Simulation summary

[DD-RSH-CAM] sinoite (Si2ON2), O_N defect (remark: further charges may be stable): ε(+1/-1) − Ev = 5.68 eV, Ec − ε(+1/-1) = 2.45 eV